compound; symmetry; method; result
Ba4PBiSe; I4mm, tetragonal; HSE06; "unit cell volume (Z = 2) 614.2 Å³; volume per atom 43.87 Å³"
ordered In0.875Ga0.125As0.125Sb0.875; R3m, rhombohedral; PBE; cell volume (hexagonal axes, 48 atoms) 1676 Å³
AlNi15Hf4; P4/mmm, tetragonal; r2SCAN+rVV10; unit cell volume (Z = 1) 242.6 Å³
Pb4Sn4Se2TeS5; Immm; r2SCAN; "cell volume 874.7 Å³; number of formula units Z 2"
WTiGe2; P4mm, tetragonal; r2SCAN; "conventional cell volume 62.08 Å³; number of formula units Z 1; volume per atom 15.52 Å³"
AuPt4; R-3m, rhombohedral; r2SCAN+D3(BJ)-ATM; "unit-cell volume (hexagonal axes) 234.1 Å³; number of atoms in the cell 15"
InB5N5P; P3m1; r2SCAN+D3(BJ); "conventional cell volume 117.7 Å³; number of atoms in the cell 12"
GaSc6Te2; P-62m, hexagonal; r2SCAN; "volume of the conventional unit cell 202.9 Å³; number of formula units Z 1; volume per atom 22.54 Å³"
Na2AgP; Cmcm; r2SCAN; "unit cell volume (16 atoms) 343.5 Å³; volume per atom 21.47 Å³"
BaSr3Pd; I4mm; PET-OMAD-S (machine-learned potential); "unit cell volume 450.5 Å³; number of atoms in the cell 10"
BeMgSi2As4; I-42m; PBEsol; cell volume (Z = 2) 333.5 Å³
Sn2PI; Pmc2_1, orthorhombic; rev-vdW-DF2; "unit cell volume 249.6 Å³; number of formula units Z 2; volume per atom 31.19 Å³"
GePN3; Amm2, orthorhombic; PBEsol; "cell volume V (10 atoms) 118.2 Å³; volume per atom 11.82 Å³"
GeS2; P41212; HSE06; "unit cell volume 291.4 Å³; number of formula units Z 4"
PdIr4Ta5; P4/mmm, tetragonal; PBEsol; conventional cell volume (Z = 1) 156.7 Å³
Os2LuSi2; I4/mmm, tetragonal; PBEsol; volume of the unit cell (Z = 2) 161.1 Å³